{"formula": "tetragonal Zr2Al", "sg": "I4/mcm, #140", "xc": "r²SCAN+SOC", "volume of the unit cell (Z = 4) [Å³]": 252.2}